At the r2SCAN meta-GGA level, Al₂CaO₄ (P2₁) shows an Al 3p orbital occupancy per atom of 0.7, a VBM-referenced center of mass of the occupied Al 3p partial DOS of -2.88 eV, an O 2p orbital occupancy per atom of 5.3 and a VBM-referenced center of mass of the occupied O 2p partial DOS of -1.87 eV. According to r²SCAN+rVV10, Cl₅CuGeTl₂ (Cmc2₁) has an absolute value of eQV_zz/h at the germanium nucleus of 34.4 MHz and a maximum germanium nuclear quadrupole resonance (NQR) frequency of 5.72 MHz. According to r²SCAN with HSE06 band edges, a F_O center in B₆HfO₁₈Sr₇ (R-3) (Wyckoff site 18f, x = 0.01, y = 0.74, z = 0.8, optimal growth conditions for forming this defect) (remark: further charges may be stable) has a formation energy (charge +1, Fermi level at VBM) of -2.53 eV and a formation energy (charge 0, Fermi level at VBM) of 2.50 eV. At the r²SCAN+rVV10 level, Br₁₂Cs₃Sn₄ (Im-3m) shows a DOS at the Fermi level of 0.13 per eV per atom.